Q: What does r²SCAN+U, Reuss's bound at 300 K give for HfNiF6 (R-3, No. 148)?
A: The B_Reuss at 300 K at the r2SCAN+U level is 8.6 GPa.